## CoNb3S6 in No. 182
GFN1-xTB (tight binding) results
cell volume: 305.2 Å³
number of atoms in the cell: 20
volume per atom: 15.26 Å³

## B3NPAs in No. 156
DFT (PBEsol) results
volume of the unit cell: 62.37 Å³
number of atoms in the cell: 6

## TiAg2Sb in P4/mmm
DFT (r2SCAN) results
unit cell volume (4 atoms): 74.33 Å³

## TlTe in No. 140
DFT (PBEsol) results
unit cell volume: 502.8 Å³
number of atoms in the cell: 16